First-principles data

BaAl2SnO6 in P4/mmm was studied in PET-OMAD-S (machine-learned potential), where its conventional cell volume equals 106.8 Å³ and its number of atoms in the cell equals 10.
Within PET-MAD-S 1.6 (machine-learned potential), intermetallic Ta₂NbW₉ in No. 71 is found to have a conventional cell volume of 393.4 Å³ and a number of atoms in the cell of 24.
Within r2SCAN+D3(BJ)-ATM+SOC, Rb₃LuBrCl₅ in No. 1 is found to have a conventional cell volume of 342.9 Å³ and a number of atoms in the cell of 10.
Within PBE, Tl3AsSe3 in R3m is found to have a conventional cell volume (hexagonal axes) of 660.0 Å³, a number of formula units Z of 3 and a volume per atom of 31.43 Å³.
Within r2SCAN, the indium aluminum antimonide InAlSb₂ in No. 38 is found to have a conventional cell volume (8 atoms) of 217.1 Å³.
Cs₄Au₂SbAs in No. 38 was studied in PBEsol, where its conventional cell volume equals 603.0 Å³ and its number of formula units Z equals 2.
K₂Li₂Ba₄Ag₄Po₃Te₉ in No. 44 was studied in r2SCAN+rVV10, where its conventional cell volume (Z = 2) equals 1504 Å³.
Within HSE06, Mg5Zn3S8 in Pm is found to have a conventional cell volume of 345.6 Å³ and a number of formula units Z of 1.